First-principles data

Within HSE06, a Ga dopant on a Be site in BeAl<sub>2</sub>SiN<sub>4</sub> in I-42m is found to have a (1+/0) charge transition level above the VBM of 4.62 eV and a (1+/0) charge transition level below the CBM of 0.07 eV.

A Cl dopant on an O site in a-Ga<sub>40</sub>O<sub>60</sub> (mean value for the sites sampled) was studied in HSE06 (remark: this method failed its lab check; a learned potential made the glass; only 3 of 6 sites gave a value), where its (0/1−) charge transition level above the VBM equals 3.36 eV and its (0/1−) charge transition level below the CBM equals 0.42 eV.

Within HSE06, a Zn antisite on the Sn site in ZnSnF<sub>6</sub> (zinc hexafluorostannate) in R-3 is found to have a (1−/2−) charge transition level above the VBM of 2.95 eV and a (1−/2−) charge transition level below the CBM of 3.40 eV.

Within r2SCAN with HSE06 band edges, a Co dopant on a Sc site in wolframite-type scandium orthotantalate is found to have a (3+/2+) charge transition level above the VBM of 0.66 eV, a (3+/2+) charge transition level below the CBM of 5.14 eV, a (2+/1+) charge transition level above the VBM of 0.96 eV, a (2+/1+) charge transition level below the CBM of 4.84 eV, a (1+/0) charge transition level above the VBM of 1.43 eV and a (1+/0) charge transition level below the CBM of 4.38 eV.

An In dopant on a Zn site in ZnAl<sub>10</sub>O<sub>16</sub> in R3m was studied in r2SCAN with HSE06 band edges, where its (1+/0) charge transition level above the VBM equals 5.58 eV, its (1+/0) charge transition level below the CBM equals 0.82 eV, its (0/1−) charge transition level above the VBM equals 6.10 eV and its (0/1−) charge transition level below the CBM equals 0.30 eV.

Cu in an interstitial position in cotunnite-type calcium difluoride was studied in HSE06 (remark: further charges may be stable), where its (2+/1+) charge transition level above the VBM equals 3.69 eV, its (2+/1+) charge transition level below the CBM equals 6.33 eV, its (1+/1−) charge transition level above the VBM equals 7.12 eV and its (1+/1−) charge transition level below the CBM equals 2.89 eV.

Te vacancy in Mg2ZnTe3 in Cc (site 4a at 0.38 0.08 0.14) was studied in r2SCAN+rVV10 with HSE06 band edges, where its (2+/0) charge transition level above the VBM equals 1.36 eV, its (2+/0) charge transition level below the CBM equals 1.57 eV, its (0/2−) charge transition level above the VBM equals 2.24 eV and its (0/2−) charge transition level below the CBM equals 0.69 eV.

Within HSE06, interstitial K in KNaS in Pnma is found to have a (1+/0) charge transition level above the VBM of 3.54 eV and a (1+/0) charge transition level below the CBM of 0.07 eV.

A B dopant on an O site in bixbyite yttrium sesquioxide was studied in r2SCAN with HSE06 band edges (remark: further charges may be stable), where its (1−/2−) charge transition level above the VBM equals 5.21 eV, its (1−/2−) charge transition level below the CBM equals 0.45 eV, its (2−/3−) charge transition level above the VBM equals 5.38 eV and its (2−/3−) charge transition level below the CBM equals 0.28 eV.

H in an interstitial position in 1:2 ordered perovskite barium magnesium niobium oxide was studied in HSE06 (remark: further charges may be stable), where its (1+/0) charge transition level above the VBM equals 3.92 eV and its (1+/0) charge transition level below the CBM equals 0.36 eV.

Within r2SCAN+rVV10 with HSE06 band edges, Pt on W's site in 2H-WSe2 in P63/mmc is found to have a (1+/0) charge transition level above the VBM of 0.22 eV, a (1+/0) charge transition level below the CBM of 1.28 eV, a (0/1−) charge transition level above the VBM of 0.80 eV, a (0/1−) charge transition level below the CBM of 0.70 eV, a (1−/2−) charge transition level above the VBM of 1.38 eV and a (1−/2−) charge transition level below the CBM of 0.12 eV.

Within r2SCAN with HSE06 band edges, an As dopant on a Se site in ullmannite-type IrSbSe in P2<sub>1</sub>3 is found to have a (0/1−) charge transition level above the VBM of 0.01 eV and a (0/1−) charge transition level below the CBM of 1.89 eV.

Within HSE06, a Mg dopant on a Sc site in Cs<sub>2</sub>LiScCl<sub>6</sub> in R-3m (Wyck. 3a, frac. coords. 0 0 0) (remark: further charges may be stable) is found to have a (1+/1−) charge transition level above the VBM of 0.80 eV and a (1+/1−) charge transition level below the CBM of 4.62 eV.

Within HSE06, an O dopant on a F site in ZrF<sub>4</sub> (zirconium(IV) fluoride) in P2<sub>1</sub>/c (4e site (0.01, 0.04, 0.71)) is found to have a (2+/1+) charge transition level above the VBM of 0.91 eV, a (2+/1+) charge transition level below the CBM of 6.93 eV, a (1+/0) charge transition level above the VBM of 2.04 eV, a (1+/0) charge transition level below the CBM of 5.80 eV, a (0/1−) charge transition level above the VBM of 3.57 eV and a (0/1−) charge transition level below the CBM of 4.27 eV.

The N vacancy in ordered In<sub>0.125</sub>Ga<sub>0.875</sub>N in Cm (Wyck. 2a, frac. coords. 0.69 0 0.0) was studied in r2SCAN with HSE06 band edges (remark: further charges may be stable), where its (3+/1+) charge transition level above the VBM equals 0.61 eV, its (3+/1+) charge transition level below the CBM equals 2.08 eV, its (1+/0) charge transition level above the VBM equals 2.67 eV and its (1+/0) charge transition level below the CBM equals 0.02 eV.

Within DD-RSH-CAM, a W dopant on a Zn site in zinc-blende ZnSe in F-43m is found to have a (2+/1+) charge transition level above the VBM of 1.41 eV and a (2+/1+) charge transition level below the CBM of 1.65 eV.

Within HSE06, Hg on Ba's site in BaHgSe2 in Pmc21 (site 2a at 0 0.39 0.32) (remark: further charges may be stable) is found to have a (2+/0) charge transition level above the VBM of 0.12 eV, a (2+/0) charge transition level below the CBM of 1.45 eV, a (0/2−) charge transition level above the VBM of 1.45 eV and a (0/2−) charge transition level below the CBM of 0.11 eV.

Within DD-RSH-CAM, a N dopant on an O site in Sr<sub>9</sub>Cu<sub>2</sub>Zn<sub>4</sub>O<sub>14</sub> in C2/m (atomic position 4i: 0.08, 0, 0.59) is found to have a (0/1−) charge transition level above the VBM of 3.02 eV and a (0/1−) charge transition level below the CBM of 1.77 eV.

The B vacancy in CsBaB<sub>3</sub>O<sub>6</sub> in P321 (6g site at (0.2, 0.58, 0.71)) was studied in HSE06, where its (1+/0) charge transition level above the VBM equals 2.28 eV, its (1+/0) charge transition level below the CBM equals 3.38 eV, its (0/1−) charge transition level above the VBM equals 2.38 eV, its (0/1−) charge transition level below the CBM equals 3.29 eV, its (1−/2−) charge transition level above the VBM equals 3.50 eV and its (1−/2−) charge transition level below the CBM equals 2.16 eV.

A Ge dopant on a Sb site in orthorhombic diantimony triselenide (Wyckoff position 4c at (0.36, 0.25, 0.96)) was studied in r2SCAN+rVV10 with HSE06 band edges, where its (1+/1−) charge transition level above the VBM equals 0.41 eV and its (1+/1−) charge transition level below the CBM equals 1.00 eV.

Within DD-RSH-CAM, a Sn dopant on an In site in CuInSiS<sub>4</sub> in I-4 is found to have a (1+/0) charge transition level above the VBM of 2.26 eV, a (1+/0) charge transition level below the CBM of 1.13 eV, a (0/1−) charge transition level above the VBM of 2.42 eV and a (0/1−) charge transition level below the CBM of 0.98 eV.

Within PBE0, a Ga–Ga defect pair (Ga<sub>Sn</sub>–Ga<sub>Sn</sub>) in cassiterite (tin(IV) oxide) (remark: the host may rearrange around Ga_Sn–Ga_Sn(+1)) is found to have a (1+/0) charge transition level above the VBM of 0.69 eV.

A Sb dopant on a Te site in ZnTe (zinc telluride) in P6<sub>3</sub>mc (Wyck. 2b, frac. coords. 1/3 2/3 0.47) was studied in r2SCAN+rVV10 with HSE06 band edges, where its (0/1−) charge transition level above the VBM equals 0.47 eV and its (0/1−) charge transition level below the CBM equals 1.86 eV.

Within r2SCAN with HSE06 band edges, the S vacancy in BaAg<sub>2</sub>S<sub>2</sub> in P-3m1 (remark: further charges may be stable) is found to have a (2+/0) charge transition level above the VBM of 0.99 eV and a (2+/0) charge transition level below the CBM of 0.98 eV.